Simulation summary

Ba3CaPt (R3m) / r2SCAN meta-GGA / imaginary part of the interband dielectric function averaged over 800–2500 nm 23.6 / mean absorption cross section per unit volume of a small sphere in water at wavelengths from 700 to 1350 nm 10.3 μm² per μm³ / mean absorption cross section per unit volume of a small sphere in water at wavelengths from 400 to 700 nm 40.1 μm² per μm³
K3RhGe (P4/nmm) / r2SCAN meta-GGA / imaginary part of the interband dielectric function averaged over 800–2500 nm 9.2 / mean absorption cross section per unit volume of a small sphere in water at wavelengths from 700 to 1350 nm 23.0 μm² per μm³ / mean absorption cross section per unit volume of a small sphere in water at wavelengths from 400 to 700 nm 47.9 μm² per μm³
Hf2CN (R-3m) / r2SCAN meta-GGA / imaginary part of the interband dielectric function averaged over 800–2500 nm 2.4 / mean absorption cross section per unit volume of a small sphere in water at wavelengths from 700 to 1350 nm 7.4 μm² per μm³ / mean absorption cross section per unit volume of a small sphere in water at wavelengths from 400 to 700 nm 31.5 μm² per μm³
Hf3Rh4 (R-3) / r2SCAN meta-GGA / imaginary part of the interband dielectric function averaged over 800–2500 nm 39.7 / mean absorption cross section per unit volume of a small sphere in water at wavelengths from 700 to 1350 nm 5.0 μm² per μm³ / mean absorption cross section per unit volume of a small sphere in water at wavelengths from 400 to 700 nm 12.6 μm² per μm³
KBaNb2O6 (Fm-3m) / r2SCAN meta-GGA / imaginary part of the interband dielectric function averaged over 800–2500 nm 0.2 / mean absorption cross section per unit volume of a small sphere in water at wavelengths from 700 to 1350 nm 39.1 μm² per μm³ / mean absorption cross section per unit volume of a small sphere in water at wavelengths from 400 to 700 nm 1.1 μm² per μm³
Li2MgIr (P-43m) / r2SCAN meta-GGA / imaginary part of the interband dielectric function averaged over 800–2500 nm 30.5 / mean absorption cross section per unit volume of a small sphere in water at wavelengths from 700 to 1350 nm 4.1 μm² per μm³ / mean absorption cross section per unit volume of a small sphere in water at wavelengths from 400 to 700 nm 19.4 μm² per μm³
Au2Ga2Sb (I4/mmm) / r2SCAN meta-GGA / imaginary part of the interband dielectric function averaged over 800–2500 nm 54.0 / mean absorption cross section per unit volume of a small sphere in water at wavelengths from 700 to 1350 nm 2.6 μm² per μm³ / mean absorption cross section per unit volume of a small sphere in water at wavelengths from 400 to 700 nm 10.0 μm² per μm³
HfTa15O35 (Pm) / r2SCAN meta-GGA / imaginary part of the interband dielectric function averaged over 800–2500 nm 1.9 / mean absorption cross section per unit volume of a small sphere in water at wavelengths from 700 to 1350 nm 2.9 μm² per μm³ / mean absorption cross section per unit volume of a small sphere in water at wavelengths from 400 to 700 nm 3.7 μm² per μm³
Na8Pd3As (R-3m) / r2SCAN meta-GGA / imaginary part of the interband dielectric function averaged over 800–2500 nm 20.0 / mean absorption cross section per unit volume of a small sphere in water at wavelengths from 700 to 1350 nm 13.2 μm² per μm³ / mean absorption cross section per unit volume of a small sphere in water at wavelengths from 400 to 700 nm 30.7 μm² per μm³